Computed values

spin-polarised G0W0 from r2SCAN gives monoclinic Sr₂BiFeO₆ (P2₁/c) (start: r²SCAN) a lowest empty d level relative to the conduction band minimum (G0W0 on top of r²SCAN) of 0.06 eV.